Calculated properties

With PBEsol, we obtain for KAgCl2 in Pmn21 a magnetic moment of 0.00 μB per formula unit. Calculations on LaMnSi2 in Cmcm with PBEsol (remark: other calculations of this phase find no net moment) yield a magnetic moment of 1.83 μB per formula unit.